Calculated properties

formula, space group, functional, result
B4N3P, P3m1, PET-OMAD-S (machine-learned potential), unit cell volume 56.83 Å³; number of formula units Z 1
NiCu4S4, I-42m, r2SCAN meta-GGA, unit cell volume 292.1 Å³; number of formula units Z 2
PtNpB2, R-3m, GGA-PBE, unit cell volume (hexagonal axes) 578.9 Å³; number of formula units Z 9; volume per atom 16.08 Å³
Bi2RbF7, Pmmn, r²SCAN+rVV10, unit cell volume 290.8 Å³; number of atoms in the cell 20
copper peroxide, Cmcm, DFT-LDA, unit cell volume 105.3 Å³; number of formula units Z 4; volume per atom 8.771 Å³
Cu4AgTi, F-43m, r²SCAN+SOC, unit cell volume 315.7 Å³; number of atoms in the cell 24; volume per atom 13.15 Å³
Ga3Pd5Mg2, R-3m, GGA-PBEsol, "unit cell volume (hexagonal axes, Z = 3) 439.5 Å³; volume per atom 14.65 Å³"
Zn2Ca3Na, P4mm, GGA-PBEsol, unit cell volume 171.1 Å³; number of formula units Z 1; volume per atom 28.52 Å³
B3 magnesium selenide, -, vdW-DF, unit cell volume 225.5 Å³; number of atoms in the cell 8; volume per atom 28.18 Å³
AlFeO3, R-3, HSE06 hybrid DFT, unit cell volume (hexagonal axes) 279.3 Å³; number of atoms in the cell 30
ZnFrAs, P-6m2, r2SCAN meta-GGA, unit cell volume (Z = 1) 95.20 Å³
SrB2PbO6, R-3, GGA-PBEsol, "unit cell volume (hexagonal axes, 30 atoms) 379.1 Å³"